With r2SCAN, we obtain for Hf2Pd (space group I4/mmm, tetragonal) a softest optical mode frequency at q = 0 (negative if unstable) of 112.2 cm⁻¹.
With PBE, we obtain for ordered Sn0.5Ge0.5O2 (space group F-43m, cubic) (on the lattice of TiGeO4) a softest optical mode frequency at q = 0 (negative if unstable) of -211.9 cm⁻¹ and a direction-averaged optical dielectric constant of 2.359.
Calculations on L12 Cu3Pt (+2.4% uniaxial strain along [001], other dimensions held) with PET-OMat-S (machine-learned potential) yield a softest optical mode frequency at q = 0 (negative if unstable) of 124.9 cm⁻¹.
With PBEsol, we obtain for Au2CuAl (space group I-4m2) a softest optical mode frequency at q = 0 (negative if unstable) of 82.93 cm⁻¹, a phonon resistivity ρph perpendicular to c at T = 300 K of 9.639 μΩ-cm, a phonon-limited resistivity along the c axis at 300 K of 14.82 μΩ-cm, an electron-phonon mass enhancement parameter λ of 0.395 and a 300 K electron mean free path of 11.90 nm.
Measurements on Cs2SiF6 (Fm-3m) find a refractive index of 1.391 (cubic, at 589 nm). Calculations on cesium hexafluorosilicate (space group Fm-3m, cubic) with r²SCAN+D3(BJ)-ATM yield a softest optical mode frequency at q = 0 (negative if unstable) of 68.57 cm⁻¹, a direction-averaged optical dielectric constant of 1.984, a polarization-averaged long-wavelength refractive index of 1.409 and an optical birefringence (extraordinary minus ordinary) of 0.000.
With PBEsol, we obtain for purple plague (AuAl2) (space group Fm-3m, cubic) a softest optical mode frequency at q = 0 (negative if unstable) of 228.6 cm⁻¹, an electron-phonon mass enhancement parameter λ of 0.331 and a 300 K electron mean free path of 18.60 nm.
Calculations on CuNb (space group P6_3/mmc, hexagonal) with PBEsol yield a softest optical mode frequency at q = 0 (negative if unstable) of 139.6 cm⁻¹.
With PBEsol, we obtain for Hf2N2S (space group P-3m1, trigonal) (at 3 GPa) a softest optical mode frequency at q = 0 (negative if unstable) of 122.2 cm⁻¹ and a lattice thermal conductivity κL along c at 300 K of 10.12 W/(m·K).
With PBEsol, we obtain for A15 Ta3Si (space group Pm-3n) a softest optical mode frequency at q = 0 (negative if unstable) of -26.94 cm⁻¹.
Calculations on AgAuIn (space group F-43m, cubic) with PBE yield a softest optical mode frequency at q = 0 (negative if unstable) of 107.0 cm⁻¹.
With PBEsol, we obtain for CNb2Si (space group P-6m2, hexagonal) a softest optical mode frequency at q = 0 (negative if unstable) of 160.1 cm⁻¹, a phonon resistivity ρph perpendicular to c at T = 300 K of 39.61 μΩ-cm, a phonon-limited resistivity along the c axis at 300 K of 79.33 μΩ-cm, an electron-phonon mass enhancement parameter λ of 0.437 and a 300 K electron mean free path of 4.274 nm.
In the lab, unstrained SnO2 (P42/mnm) shows a thermal conductivity of 30.3 W/(m K) (ceramic, 311 K, 98% SnO2, bulk density 6.62 g/cm3). In the lab, unstrained SnO2 (rutile, P42/mnm) shows a thermal conductivity of 55 W/(m K) (in the basal plane). In the lab, unstrained SnO2 (tetragonal, P42/mnm) shows a thermal conductivity of 51.4 W/(m K) (single crystal, along c, 298 K, laser flash). With PET-MAD-S 1.6 (machine-learned potential), we obtain for rutile SnO2 (space group P42/mnm) (+1% uniaxial strain along [001]) a softest optical mode frequency at q = 0 (negative if unstable) of 122.4 cm⁻¹, an orientation-averaged phonon thermal conductivity at 300 K of 41.85 W/(m·K), a κL (⊥ c, 300 K) of 35.55 W/(m·K), a lattice thermal conductivity κL along c at 300 K of 54.44 W/(m·K) and a direction-averaged lattice contribution to the thermal conductivity at 300 K with every element isotopically pure of 44.21 W/(m·K).
With EAM (force field), we obtain for Al5Ti2W (space group P4/mmm, tetragonal) a softest optical mode frequency at q = 0 (negative if unstable) of 86.08 cm⁻¹.
With PBEsol, we obtain for Hf3VN4 (space group Pm-3m) (remark: not the ground state) a softest optical mode frequency at q = 0 (negative if unstable) of 134.2 cm⁻¹.
With LDA, we obtain for titanium (space group P6/mmm, hexagonal) (at 3 GPa) a softest optical mode frequency at q = 0 (negative if unstable) of 136.5 cm⁻¹.
With PBEsol, we obtain for CInTa3 (space group Pm-3m, cubic) a softest optical mode frequency at q = 0 (negative if unstable) of 117.8 cm⁻¹.